Computed values

Within HSE06, CrBa2SbO6 (space group Fm-3m, No. 225) (biaxial ε_∥ = -0.75%, (111) plane) is found to have a theoretical band gap of 2.76 eV. MnLaN2 (space group Pmmn, No. 59) was studied in HSE06, where its theoretical band gap equals 1.15 eV. Within HSE06, Ag3CaTe3 (space group R-3, No. 148) is found to have a theoretical band gap of 0.00 eV. RaGe4O9 (space group P-6c2) was studied in HSE06, where its theoretical band gap equals 4.77 eV. Within PBE+D3, ZnCs2Ge3Se8 (space group P212121, No. 19) is found to have a theoretical band gap of 1.28 eV. Experiment gives ZnCs2Ge3Se8 (P212121) a band gap of 2.31 eV (orthorhombic). Within LDA, Au2CsF3 (space group Immm, No. 71) is found to have a theoretical band gap of 0.00 eV. HgYb (space group Pm-3m, No. 221) was studied in r²SCAN, where its theoretical band gap equals 0.00 eV. Ti4Li3O8 (space group P-4m2, No. 115) was studied in PBEsol, where its theoretical band gap equals 0.00 eV.